Simulation summary

r²SCAN gives Sc₂Pt₃Cu₄ (C2/m) a Fermi-level DOS including spin-orbit effects of 0.43 per eV per atom and a cohesion energy calculated with SO coupling of 4.94 eV/atom.
r²SCAN predicts that Sr₂BN₂Cl (Pnma) (at 300 K) has a lattice thermal conductivity of 2.2 W m⁻¹ K⁻¹, a lattice thermal conductivity without isotope scattering of 2.2 W m⁻¹ K⁻¹, a lattice thermal conductivity at a grain size of 100 nm of 1.8 W m⁻¹ K⁻¹, a thermal diffusivity α (lattice only) of 1.4 mm²/s, a CV per unit volume of 1.64 MJ/(m³ K) and a heat-capacity-weighted phonon–phonon linewidth in per cent of frequency of 2.3.
r²SCAN gives NiAs-type nickel(II) selenide a percent change in lattice parameter a per 1% change in volume of 0.28 and a percent change in lattice parameter c per 1% change in volume of 0.45.
r2SCAN+rVV10 shifted to the HSE06 gap predicts that C₇H₁₀N₂O₆ (C2/c) has an absorption threshold for vertical transitions at α = 1 μm⁻¹ of 6.42 eV, a computed offset of the absorption onset above the band gap of 0.08 eV, an absorption threshold for vertical transitions at α = 10 μm⁻¹ of 6.65 eV, a direct optical absorption coefficient α at λ = 589 nm of 0.00 per μm and an ideal solar cell efficiency η (thickness L = 0.5 μm, direct absorption) of 0.0 %.
r²SCAN predicts that K₂SrOsO₆ (Fm3̄m) has a B0 of 82 GPa.
PBEsol gives a (110) thin film of Ba₅Mg₄Ga (about 9 Å thick ({110} on the underlying cubic axes), with Sn for the outermost Ga) a work function Φ of 2.66 eV.
HSE06 gives a P dopant on a N site (PN) in glassy Si₄₂.₈₆N₅₇.₁₄ (mean over sites) (remark: this method failed its lab check in oxides; a learned potential made the glass; the carrier often lies away from the defect) a transition level ε(0/-1) measured from the VBM of 3.18 eV and a transition level ε(0/-1) measured down from the CBM of 1.03 eV.
r2SCAN+U predicts that Sr₃Co₂TaO₉ (C2) has a C44 of 58.8 GPa, a C55 of 81.7 GPa, a C66 of 62.7 GPa, a C15 of 14.6 GPa, a C25 of 8.8 GPa and a C35 of 5.5 GPa.